Calculated properties

Within r2SCAN+rVV10, Mg2NiZn3 (space group R-3m) is found to have a total magnetic moment per formula unit of 0.00 μB. AuSiNS (space group Pccn) was studied in r2SCAN+rVV10, where its total magnetic moment equals 0.00 μB/formula unit.